Computed values

With r2SCAN, we obtain for CuCd2InSe4 in Cm a d_min(Cd–first shell) of 2.595 Å and a longest Cd bond length in the first coordination shell of 2.691 Å.